According to r2SCAN meta-GGA, Li3NbS4 (I-42m) has a density of 2.31 g/cm³ and an energy above competing phases of -10 meV/atom. In the lab, Li3NbS4 (rock salt) shows a density of 2.92 g/cm³ (powder, mechanochemically prepared, may contain amorphous phase, gas pycnometry).

According to r2SCAN+rVV10, Cs2(N3)Br (I4/mmm) has a density of 3.90 g/cm³, an energy above competing phases of 15 meV/atom and a cohesive energy of 3.75 eV/atom.

According to r2SCAN meta-GGA, MnRh2Se4 (Fd-3m) has a density of 6.59 g/cm³ and a cohesive energy of 4.10 eV/atom.

According to r2SCAN meta-GGA, radium lead tungsten oxide (RaPb₄WO₈) (P2/c, #13) has a density of 7.57 g/cm³, an energy above competing phases of 57 meV/atom and a cohesive energy of 4.97 eV/atom.